Within r²SCAN+rVV10, tetragonal La₂Ge₂Bi (P4/mbm, no. 127) is found to have a g(EF) of 0.45 per eV per atom. Within DFT (r2SCAN), rhombohedral Sn₂Au₇Rb₄ (R-3m, no. 166) is found to have a g(EF) of 0.25 per eV per atom. orthorhombic Zn₆Ag₂Cu (Cmmm, no. 65) was studied in DFT (r2SCAN), where its g(EF) equals 0.25 per eV per atom. orthorhombic Rh₃Dy₂Ge₅ (Ibam, no. 72) was studied in DFT (r2SCAN), where its g(EF) equals 0.45 per eV per atom. Within DFT (r2SCAN), MgCrAu14 (P4/mmm) is found to have a g(EF) of 0.30 per eV per atom. hexagonal RhTaGe (P-6m2, no. 187) was studied in DFT (r2SCAN), where its g(EF) equals 0.21 per eV per atom. rhombohedral Ag₂PtCa₄ (R-3m, no. 166) was studied in DFT (r2SCAN), where its g(EF) equals 0.54 per eV per atom. tetragonal InZr (I4₁/amd, no. 141) was studied in DFT (r2SCAN), where its g(EF) equals 0.40 per eV per atom. Within DFT (r2SCAN), Y4AlS3 (Cmmm) is found to have a g(EF) of 0.37 per eV per atom. Within DFT (r2SCAN), PuNi3-type GdFe3 (R-3m) is found to have a g(EF) of 0.69 per eV per atom. hexagonal SnHgSr (P6₃mc, no. 186) was studied in DFT (r2SCAN), where its g(EF) equals 0.080 per eV per atom. tetragonal PdMgLa₂ (P4/mmm, no. 123) was studied in DFT (r2SCAN), where its g(EF) equals 0.81 per eV per atom. Within DFT (r2SCAN), La6Cu8P8O3 (C222) is found to have a g(EF) of 0.14 per eV per atom. monoclinic AuAgPt₂ (C2/m, no. 12) was studied in DFT (r2SCAN), where its g(EF) equals 0.44 per eV per atom. Ca3In2Ga3 (Cmcm) was studied in DFT (r2SCAN), where its g(EF) equals 0.25 per eV per atom. cubic Pt₄YCa (F-43m, no. 216) was studied in DFT (r2SCAN), where its g(EF) equals 0.71 per eV per atom.